Simulation summary

BTe (space group Fmm2) / r2SCAN+rVV10 / unit cell volume (16 atoms): 339.6 Å³ / volume per atom: 21.23 Å³
FeBi2TiO6 (space group R-3) / r2SCAN meta-GGA / cell volume V (hexagonal axes, Z = 3): 373.4 Å³ / volume per atom: 12.45 Å³